* Mo<sub>2</sub>Si (No. 162): r²SCAN resistivity at 300 K of a square wire 8 nm wide in r2SCAN, with any correction for spin-orbit coupling 41.5 μΩ cm, Drude lifetime of the electrons at 300 K in r2SCAN, with any correction for spin-orbit coupling 11.1 fs, phonon-limited resistivity at 77 K by Ziman's formula in r2SCAN, with any correction for spin-orbit coupling 6.93 μΩ cm, plasma energy in r2SCAN, with any correction for spin-orbit coupling 3.23 eV, rise of the phonon-limited resistivity with temperature at 300 K 0.368 % per K, ratio of the highest to the lowest resistivity by direction in r2SCAN, with any correction for spin-orbit coupling 2.11
* ordered YMg<sub>0.5</sub>Zn<sub>1.5</sub> (No. 164): r²SCAN resistivity at 300 K of a square wire 8 nm wide in r2SCAN, with any correction for spin-orbit coupling 73.0 μΩ cm, Drude lifetime of the electrons at 300 K in r2SCAN, with any correction for spin-orbit coupling 6.9 fs, phonon-limited resistivity at 77 K by Ziman's formula in r2SCAN, with any correction for spin-orbit coupling 13.40 μΩ cm, plasma energy in r2SCAN, with any correction for spin-orbit coupling 3.25 eV, rise of the phonon-limited resistivity with temperature at 300 K in r2SCAN, with any correction for spin-orbit coupling 0.348 % per K, ratio of the highest to the lowest resistivity by direction in r2SCAN, with any correction for spin-orbit coupling 1.43
* YRh3In2 (P-3m1): r²SCAN resistivity at 300 K of a square wire 8 nm wide in r2SCAN, with any correction for spin-orbit coupling 40.9 μΩ cm, Drude lifetime of the electrons at 300 K in r2SCAN, with any correction for spin-orbit coupling 32.9 fs, phonon-limited resistivity at 77 K by Ziman's formula in r2SCAN, with any correction for spin-orbit coupling 3.10 μΩ cm, plasma energy in r2SCAN, with any correction for spin-orbit coupling 2.90 eV, rise of the phonon-limited resistivity with temperature at 300 K 0.354 % per K, ratio of the highest to the lowest resistivity by direction in r2SCAN, with any correction for spin-orbit coupling 2.29
* Mo<sub>3</sub>Nb<sub>3</sub>Ge<sub>2</sub> (No. 155), spin-orbit: if heavy: r²SCAN resistivity at 300 K of a square wire 8 nm wide in r2SCAN, with any correction for spin-orbit coupling 65.3 μΩ cm